Simulation summary

crystal  symmetry  functional  result
ordered Cd₀.₂₅Hg₀.₇₅S₀.₇₅Te₀.₂₅  R3m  PET-MAD-S 1.6 (machine-learned potential)  unit-cell volume (hexagonal axes, 24 atoms) 676.0 Å³
Hg₂SeTe  P3m1  PET-OMat-S (machine-learned potential)  unit-cell volume 135.6 Å³; number of formula units Z 1; volume per atom 33.91 Å³
HfPtBi  F-43m  r2SCAN+rVV10  unit-cell volume 275.8 Å³; number of formula units Z 4
FeNiAl12  Amm2  r2SCAN  unit-cell volume 413.8 Å³; number of atoms in the cell 28; volume per atom 14.78 Å³
SnVO₄  I4₁md  HSE06  unit-cell volume 260.2 Å³; number of atoms in the cell 24
Au₂CoSc₃  P4/mmm  r2SCAN  unit-cell volume (6 atoms) 109.1 Å³; volume per atom 18.18 Å³
InFe₃N  Pm3̄m  r2SCAN  unit-cell volume 60.65 Å³; number of atoms in the cell 5
Ge3SbTe4I  P3m1  r2SCAN+rVV10  unit-cell volume 272.3 Å³; number of atoms in the cell 9; volume per atom 30.26 Å³
Ta2Mo  C2/m  PBEsol  unit-cell volume (12 atoms) 201.3 Å³; volume per atom 16.78 Å³
HgNa₂SiTe₄  I4̄  r2SCAN+rVV10  unit-cell volume (Z = 2) 549.3 Å³
Ge2SSe  P21/m  rev-vdW-DF2  unit-cell volume 178.5 Å³; number of formula units Z 2
face-centered cubic Ti  -  PET-OMAD-S (machine-learned potential)  unit-cell volume 66.66 Å³; number of atoms in the cell 4; volume per atom 16.67 Å³
Mg₃LiSc₈  Cm  r2SCAN  unit-cell volume 567.5 Å³; number of formula units Z 2
beta-O  -  rev-vdW-DF2  unit-cell volume (hexagonal axes) 103.4 Å³; number of atoms in the cell 6; volume per atom 17.23 Å³
TiSnH₆  Fm3̄m  LDA  unit-cell volume 418.7 Å³; number of formula units Z 4; volume per atom 13.09 Å³
SnTa₂  I4/mmm  SOGGA  unit-cell volume 111.1 Å³; number of atoms in the cell 6
SnCl₃  R3̄  PET-OMAD-S+D3(BJ) (machine-learned potential)  unit-cell volume (hexagonal axes) 761.0 Å³; number of atoms in the cell 24
Li2PdO3  C2/m  r2SCAN  unit-cell volume 215.8 Å³; number of formula units Z 4
OsNbTi₄  C2/m  r2SCAN  unit-cell volume (12 atoms) 196.0 Å³; volume per atom 16.33 Å³
Ga₂AgAsTe₂  I4̄m2  mBEEF  unit-cell volume 334.3 Å³; number of formula units Z 2; volume per atom 27.86 Å³
ordered MgTe₀.₇₅S₀.₂₅  Cm  PET-OMAD-S (machine-learned potential)  unit-cell volume (16 atoms) 484.0 Å³
BaNiSi  P4/nmm  PBEsol  unit-cell volume 154.6 Å³; number of atoms in the cell 6; volume per atom 25.76 Å³
IrGe₂  Fm3̄m  r2SCAN  unit-cell volume 207.6 Å³; number of formula units Z 4
Ca₈TaNb₇O₃₂  P1  r2SCAN  unit-cell volume 677.3 Å³; number of formula units Z 1
ordered SnSe₁.₂₅Te₀.₇₅  Pm  rev-vdW-DF2  unit-cell volume 365.4 Å³; number of atoms in the cell 12; volume per atom 30.45 Å³
LaAgMgCa  Imm2  AM05  unit-cell volume 216.2 Å³; number of atoms in the cell 8
In2AlNAs2  P-3m1  WC  unit-cell volume 106.3 Å³; number of atoms in the cell 6; volume per atom 17.71 Å³
Rh  Fm3̄m  r2SCAN  unit-cell volume 55.07 Å³; number of atoms in the cell 4
ordered Ge₂Sn₀.₅Si₀.₅N₄  Pm  PBE  unit-cell volume (14 atoms) 181.0 Å³
RuCu5  R32  r2SCAN  unit-cell volume (hexagonal axes) 215.2 Å³; number of atoms in the cell 18
AlW₂TiC₂  P6₃/mmc  SevenNet-l3i5 (machine-learned potential)  unit-cell volume (12 atoms) 149.6 Å³
ScLuSi  I4/mmm  rMS-RPBEl  unit-cell volume 263.7 Å³; number of atoms in the cell 12